DFT results

BEEF-vdW run on cubic perovskite KMnF3 [Pm-3m] finished: unit-cell volume = 79.50 Å³, number of atoms in the cell = 5, volume per atom = 15.90 Å³
r2SCAN+rVV10 run on CaTlBr3 [Cmcm] finished: conventional cell volume (Z = 4) = 634.6 Å³
DFT (PBE) run on NbAlBa2Se6 [P4/mmm] finished: unit cell volume = 268.2 Å³, number of formula units Z = 1, volume per atom = 26.82 Å³
DFT (PBEsol) run on GaCuAuMg [F-43m] finished: volume of the unit cell = 244.0 Å³, number of atoms in the cell = 16